Crystal	Space group	Theory	Result
Ag2CdPbTe4	Fmm2	DFT-PBEsol	conventional cell volume (32 atoms) 1076 Å³; volume per atom 33.62 Å³
ZrIrCoAl	F-43m	DFT-PBEsol	conventional cell volume (16 atoms) 235.7 Å³
SrAg2GaSi	C2	MACE-MPA-0 (machine-learned potential)	conventional cell volume (10 atoms) 218.2 Å³
Sn4SSeTe2	Cmmm	PET-MAD-S 1.6 (machine-learned potential)	conventional cell volume (16 atoms) 473.4 Å³; volume per atom 29.59 Å³
LaCoO3	Imma	MACE-MPA-0 (machine-learned potential)	conventional cell volume (Z = 4) 239.7 Å³
Pd3Te	I-4	DFT-r2SCAN	conventional cell volume (32 atoms) 556.8 Å³
AlGaSe5	I-4	DFT (LDA)	conventional cell volume 325.8 Å³; number of atoms in the cell 14; volume per atom 23.27 Å³
Mo2Mn3Si	R-3m	DFT-r2SCAN	conventional cell volume (hexagonal axes) 228.7 Å³; number of formula units Z 3
α-Zr	P63/mmc	EAM (force field)	conventional cell volume 46.84 Å³; number of atoms in the cell 2
Ti4C3O	Cmmm	MACE-MPA-0 (machine-learned potential)	conventional cell volume (16 atoms) 161.4 Å³
ScZr2N	Cmmm	DFT-HSE06	conventional cell volume (8 atoms) 145.6 Å³; volume per atom 18.20 Å³
Ti4Ni4In2BiSb	I-4	PBEsol+U	conventional cell volume (24 atoms) 401.0 Å³